Simulation summary

[DFT (r2SCAN)] Zr2RhIn [#123]: resistivity × MFP, worst axis = 16.1 ×10⁻¹⁶ Ω m²
[DFT (r2SCAN)] Mg9Ni4In11 [Cmmm]: principal component of the electric field gradient at the nickel site = -0.55 ×10²¹ V/m², quadrupole asymmetry parameter for nickel = 0.76, modulus of the nickel nuclear quadrupole coupling e²Qq/h = 2.15 MHz, highest-frequency Ni NQR line = 1.17 MHz
[DFT (r2SCAN)] Y2Ni4RuGa3 [#115]: ωp = 3.22 eV, root-mean-square Fermi velocity = 3.29 ×10⁵ m/s, resistivity–mean free path product (ρλ) = 17.1 ×10⁻¹⁶ Ω m², min. plasma freq. = 1.81 eV, ħω_p (max) = 3.73 eV, ρλ along the most favorable axis = 13.0 ×10⁻¹⁶ Ω m²
[DFT-PBE] Cr3Co3C [#227]: total magnetic moment per atom = 0.47 μ_B/atom
[DFT (r2SCAN)] wadeite-type Rb2TiSi3O9, for T = 600 K: Λ_median of heat-carrying phonons = 2.0 nm, median velocity of the phonons responsible for heat conduction = 2.7 km/s, median relaxation time τ of the heat carriers = 1.5 ps
[DFT (r2SCAN)] CaPt4Sn [#216]: calculated band gap with SOC = 0.00 eV
[DFT (r2SCAN)] TiPt2Cu [#139]: mean ε2 over 800–2500 nm (interband only, no Drude term) = 17
[DFT (r2SCAN)] CaCoN3 [Pmma]: mean Ca Bader volume = 12.8 Å^3, mean Co Bader volume = 13.7 Å^3, mean N Bader volume = 14.3 Å^3
[hybrid DFT (HSE06)] Mn3IrPt11Ga [#99]: average DOS within approximately ±0.4 eV of the Fermi level = 0.464 states/eV per atom, spin polarisation in the vicinity of the Fermi level = 10.65 %, largest local spin magnetic moment μ_spin = 4.337 Bohr magnetons
[DFT (r2SCAN)] Mo4AlGeC2 [#187]: modulus of the germanium nuclear quadrupole coupling e²Qq/h = 69.4 MHz, highest-frequency Ge NQR line = 11.6 MHz, principal component of the electric field gradient at the carbon site = 0.17 ×10²¹ V/m², quadrupole asymmetry parameter for carbon = 0.00
[DFT (r2SCAN)] KNaAg2(NO3)2F2 [Imm2]: total magnetic moment per atom = 0.00 μ_B/atom
[DFT (r2SCAN)] Al11O15N [#1]: Al 3p orbital occupancy per atom = 0.7, normalized first moment of the occupied Al 3p projected density of states about the VBM = -4.56 eV, O 2p orbital occupancy per atom = 5.2, normalized first moment of the occupied O 2p projected density of states about the VBM = -3.65 eV, N 2p orbital occupancy per atom = 4.7, normalized first moment of the occupied N 2p projected density of states about the VBM = -1.21 eV
[DFT (r2SCAN)] Sr2Pd5Pt5 [Pmmm]: E_form = -0.54 eV/atom
[hybrid DFT (HSE06)] Ir2InGe [#123]: frequency of the lowest Γ-point optical mode (negative values denote imaginary frequencies) = 31.97 cm^-1
[PBE0] ZnO, complex formed by a N dopant on an O site and a Li interstitial (remark: N_O–Li_i(+4) may not be converged; the host may rearrange around N_O(+3)): E_bind for N(O)^••• + Li(i)^• ⇌ (N(O)-Li(i))^•••• (> 0 is attractive) = -1.14 eV
[r2SCAN with HSE06 band edges] Sr3B2S6 [#15], S vacancy, Wyckoff position 8f (0.07, 0.2, 0.93): ZPL position for electron capture by a center of charge +2 = 1.69 eV, classical barrier for nonradiative electron capture in the +2 charge state = 0.09 eV